TlHf₂C MAX phase by r²SCAN -> unit cell volume (Z = 2) 142.0 Å³, volume per atom 17.75 Å³
beta-WB (Cmcm, No. 63) by r²SCAN -> unit cell volume (8 atoms) 82.80 Å³
RbScS2 (R-3m) by GGA-PBEsol -> unit cell volume (hexagonal axes, Z = 3) 282.5 Å³, volume per atom 23.55 Å³
ordered In₀.₃₇₅Ga₀.₆₂₅N (P3m1, No. 156) by GFN1-xTB (tight binding) -> unit cell volume (16 atoms) 230.7 Å³
Cu (Fm-3m) by AM05 -> unit cell volume (4 atoms) 44.76 Å³
NiLa₆Ge₂ (P6̄2m, No. 189) by r²SCAN -> unit cell volume (Z = 1) 254.1 Å³, volume per atom 28.23 Å³
hexagonal RuHfP by r²SCAN -> unit cell volume 134.0 Å³, number of atoms in the cell 9
Sn₂In₂Au (C2/m, No. 12) by GGA-PBE -> unit cell volume (Z = 2) 256.8 Å³
Al3BSb4 (R3m) by GGA-PBEsol -> unit cell volume (hexagonal axes, Z = 3) 632.3 Å³
CoTe (P6₃/mmc, No. 194) by PET-OMat-S (machine-learned potential) -> unit cell volume (Z = 2) 69.99 Å³
HgTe (F4̄3m, No. 216) by r²SCAN -> unit cell volume 284.5 Å³, number of formula units Z 4
HgCl (I4/mmm, No. 139) by optB86b-vdW -> unit cell volume 220.4 Å³, number of atoms in the cell 8